PET-OMat-S (machine-learned potential) predicts that Fe2PdPtTe8 in C2/m has a unit-cell volume (Z = 2) of 589.0 Å³.